DFT results

ZrMo2N4 (Pbcm)
functional: DFT-r2SCAN
unit cell volume: 316.1 Å³
number of atoms in the cell: 28

tetragonal BaTiO3
functional: PET-MAD-S 1.6 (machine-learned potential)
unit cell volume: 64.73 Å³
number of formula units Z: 1

RhZn2 (Fddd)
functional: DFT-r2SCAN
unit cell volume (24 atoms): 325.4 Å³

ZrSiC2 (P3m1)
functional: DFT-r2SCAN
unit cell volume (Z = 2): 106.7 Å³

monoclinic CBi (P21/c)
functional: r2SCAN+rVV10
unit cell volume: 700.5 Å³
number of atoms in the cell: 32
volume per atom: 21.89 Å³

trigonal IrRu4Ag intermetallic (P3m1)
functional: DFT-PBEsol
unit cell volume: 83.89 Å³
number of atoms in the cell: 6

orthorhombic copper iron aluminum oxide Cu2FeAlO4 (Pmn21)
functional: r2SCAN+U
unit cell volume: 183.8 Å³
number of formula units Z: 2
volume per atom: 11.49 Å³

orthorhombic Zr6FeGa5 intermetallic (Immm)
functional: DFT-PBEsol
unit cell volume: 425.8 Å³
number of atoms in the cell: 24

orthorhombic strontium lanthanum gold silicide SrLaAuSi3 (Fmmm)
functional: DFT-r2SCAN
unit cell volume (Z = 8): 1105 Å³
volume per atom: 23.02 Å³

RbPdPu2S4 (Cmcm)
functional: DFT-r2SCAN
unit cell volume: 788.8 Å³
number of formula units Z: 4

PbTe2 (I4/mcm)
functional: DFT-r2SCAN
unit cell volume (12 atoms): 403.2 Å³

tetragonal TiAgZn intermetallic (P4/nmm)
functional: DFT-r2SCAN
unit cell volume: 96.84 Å³
number of formula units Z: 2

orthorhombic zirconium nickel germanide Zr3NiGe2 (Pnma)
functional: DFT-r2SCAN
unit cell volume: 439.4 Å³
number of formula units Z: 4

simple cubic Bi (Pm-3m)
functional: DFT-r2SCAN
unit cell volume: 34.41 Å³
number of atoms in the cell: 1
volume per atom: 34.41 Å³

Ag2Co7Sn2Bi (P3m1)
functional: SevenNet-0 (machine-learned potential)
unit cell volume (12 atoms): 175.0 Å³

monoclinic Ge4SSe3 (Pm)
functional: rev-vdW-DF2
unit cell volume: 183.6 Å³
number of formula units Z: 1

triclinic AlB3O6 (P1)
functional: DFT-r2SCAN
unit cell volume (10 atoms): 82.80 Å³

tetragonal magnesium carbide MgC2 (P42/mnm)
functional: PET-OMat-S (machine-learned potential)
unit cell volume: 77.66 Å³
number of formula units Z: 2

tetragonal lead gallium aluminum sulfide PbGaAlS4 (P4/nbm)
functional: DFT-PBEsol
unit cell volume: 317.2 Å³
number of formula units Z: 2

rhombohedral MgTi3Pt4 intermetallic (R-3m)
functional: EAM (force field)
unit cell volume (hexagonal axes): 405.0 Å³
number of atoms in the cell: 24

tetragonal Zr4GeSi (I422)
functional: DFT-r2SCAN
unit cell volume (12 atoms): 236.6 Å³

Fe3Pd (Pmmn)
functional: HSEsol
unit cell volume: 104.8 Å³
number of atoms in the cell: 8
volume per atom: 13.10 Å³

HP3-SiS2
functional: DFT (LDA)
unit cell volume (Z = 4): 248.3 Å³

tetragonal Sc2IrPd intermetallic (P4/mmm)
functional: optB88-vdW
unit cell volume (Z = 1): 69.32 Å³
volume per atom: 17.33 Å³

orthorhombic Ta2SiS (Amm2)
functional: DFT-PBEsol
unit cell volume (24 atoms): 388.9 Å³

CaCu (R-3m)
functional: rev-vdW-DF2
unit cell volume (hexagonal axes, Z = 6): 313.0 Å³
volume per atom: 26.08 Å³

tetragonal europium rhodium boride EuRh2B2 (I4/mmm)
functional: DFT-PBE
unit cell volume (Z = 2): 152.8 Å³

trigonal nickel palladium oxide Ni4Pd2O9 (P-3c1)
functional: r2SCAN+U
unit cell volume (Z = 2): 296.4 Å³

orthorhombic CoNi4Ru3 intermetallic (Cmm2)
functional: DFT-PBEsol
unit cell volume (Z = 2): 184.7 Å³

hexagonal SrAgSn intermetallic (P-62m)
functional: DFT-PBEsol
unit cell volume: 232.4 Å³
number of formula units Z: 3

Re7CN2 (P-6m2)
functional: DFT-PBEsol
unit cell volume: 116.4 Å³
number of formula units Z: 1

Cu2Ga2Te3S (C2)
functional: DFT-HSE06
unit cell volume: 403.5 Å³
number of atoms in the cell: 16
volume per atom: 25.22 Å³